First-principles data

SrPd2Cd intermetallic (Pnma, no. 62)
functional: r2SCAN
unit-cell volume: 363.0 Å³
number of formula units Z: 4

Mg2MnGa3 intermetallic (R-3m, no. 166)
functional: r2SCAN
unit-cell volume (hexagonal axes): 304.4 Å³
number of atoms in the cell: 18

ordered Ge2.5Si0.5N4 (I-4, no. 82)
functional: SevenNet-l3i5+D3(BJ) (machine-learned potential)
unit cell volume (28 atoms): 309.7 Å³

HfSn2SiO8 (Cmm2, no. 35)
functional: PBEsol
volume of the unit cell: 265.9 Å³
number of atoms in the cell: 24
volume per atom: 11.08 Å³

zirconium niobium aluminum carbide ZrNb2AlC2 (P6_3/mmc, no. 194)
functional: r2SCAN
volume of the conventional unit cell (Z = 2): 169.3 Å³

SrGe7N10 (Pc, no. 7)
functional: HSE06
cell volume (Z = 2): 502.2 Å³
volume per atom: 13.95 Å³

titanium molybdenum carbide TiMoC (P3m1, no. 156)
functional: PBEsol
cell volume V: 37.21 Å³
number of formula units Z: 1
volume per atom: 12.40 Å³

Ba2ZrGeO6 (P4/mmm, no. 123)
functional: rigid-ion Morse (force field)
volume of the unit cell: 134.7 Å³
number of formula units Z: 1
volume per atom: 13.47 Å³

CdHgSe2 (P4/mmm)
functional: r2SCAN
unit-cell volume (4 atoms): 93.72 Å³

U4B3C5 (Pmm2, no. 25)
functional: r2SCAN
unit-cell volume: 139.1 Å³
number of formula units Z: 1

strontium ruthenium nitride Sr2RuN2 (I4/mmm, no. 139)
functional: r2SCAN
unit cell volume: 192.3 Å³
number of formula units Z: 2

sulvanite-type Cu3TaSe4
functional: r2SCAN
cell volume V (8 atoms): 182.0 Å³

Ti3Nb3W2O16 (C2/m)
functional: optB86b-vdW
unit cell volume: 540.0 Å³
number of atoms in the cell: 48
volume per atom: 11.25 Å³

ScZrRh2 intermetallic (Fm-3m, no. 225)
functional: r2SCAN
unit-cell volume (Z = 4): 274.6 Å³
volume per atom: 17.16 Å³

lead selenide Pb2Se3 (R-3m, no. 166)
functional: r²SCAN+rVV10
unit cell volume (hexagonal axes): 410.2 Å³
number of formula units Z: 3

LiAg2TaO4 (C2/c)
functional: PBE
unit cell volume (Z = 4): 426.6 Å³

Be3ZnCd2Se3Te3 (P31m, no. 157)
functional: PBEsol
cell volume: 287.3 Å³
number of atoms in the cell: 12

Fe3Pt4Ni2 intermetallic (C2/m, no. 12)
functional: EAM (force field)
cell volume V (18 atoms): 223.8 Å³

Sn8TeO7 (Cm, no. 8)
functional: rev-vdW-DF2
unit cell volume (Z = 2): 741.3 Å³

Rh2AgCu3 intermetallic (P4/mmm, no. 123)
functional: HSE06
remark: doubtful
cell volume V: 82.08 Å³
number of formula units Z: 1
volume per atom: 13.68 Å³

hafnium zirconium carbide HfZr2C3 (P-3m1, no. 164)
functional: PBE
cell volume (Z = 1): 76.58 Å³

CaYCo2Ga intermetallic (Imm2, no. 44)
functional: LDA
unit-cell volume: 172.0 Å³
number of atoms in the cell: 10

strontium scandium hafnium nitride SrSc7Hf8N16 (R-3m, no. 166)
functional: r2SCAN
cell volume V (hexagonal axes, Z = 3): 1134 Å³

AuGaSi2Sb4 (I-4, no. 82)
functional: r2SCAN
unit cell volume: 452.2 Å³
number of atoms in the cell: 16